Calculated properties

tetragonal ordered Hf0.5Ti0.5In (P4/mmm, no. 123) | r2SCAN | E_hull 7 meV per atom | E_coh per atom 4.21 eV/atom | electronic density of states at the Fermi level N(EF) 0.51 per eV per atom | unenhanced Sommerfeld coefficient γ 2.38 mJ/(mol K²) | theoretical density 9.30 g/cm3 | ΔEf with SOC -0.256 eV/atom
rhombohedral Sc8SeSi3Te4 (R-3m, no. 166) | r2SCAN | E_hull 7 meV per atom | E_coh per atom 4.85 eV/atom | electronic density of states at the Fermi level N(EF) 0.33 per eV per atom | unenhanced Sommerfeld coefficient γ 12.3 mJ/(mol K²) | theoretical density 4.65 g/cm3 | ΔEf with SOC -1.233 eV/atom